First-principles data

Calculations on zinc-blende beryllium monosulfide (BeS) (#216) with r2SCAN, harmonic, at constant volume yield a constant-volume heat capacity at 298 K (r2SCAN, harmonic approximation) of 36.0 J/(mol K). Experimentally, BeS (F-43m) has a heat capacity of 34 J/(mol K) (298 K).

With r2SCAN+rVV10, harmonic, at constant volume, we obtain for CaZn2Te3 (#9) a constant-volume heat capacity at 298 K (r2SCAN, harmonic approximation) of 144.6 J/(mol K).

With r2SCAN, harmonic, at constant volume, we obtain for Ac4Bi2MgO4 (#139) a constant-volume heat capacity at 298 K (r2SCAN, harmonic approximation) of 250 J/(mol K).

Calculations on NiAs-type magnesium telluride (MgTe) with r2SCAN+rVV10, harmonic, at constant volume yield a constant-volume heat capacity at 298 K (r2SCAN, harmonic approximation) of 47.8 J/(mol K).

With r2SCAN, harmonic, at constant volume, we obtain for Y3Ru2Cu (#123) a constant-volume heat capacity at 298 K (r2SCAN, harmonic approximation) of 144.6 J/(mol K).

Calculations on Ga15BiSb16 (#217) (element: Bi) with r2SCAN+rVV10, harmonic, at constant volume yield a constant-volume heat capacity at 298 K (r2SCAN, harmonic approximation) of 762 J/(mol K).

With r2SCAN+rVV10, harmonic, at constant volume, we obtain for Ti3Ru2OsP3 (Amm2) a constant-volume heat capacity at 298 K (r2SCAN, harmonic approximation) of 198.9 J/(mol K).

Calculations on FeCo2Pd3 (#123) with r2SCAN, harmonic, at constant volume yield a constant-volume heat capacity at 298 K (r2SCAN, harmonic approximation) of 140.4 J/(mol K).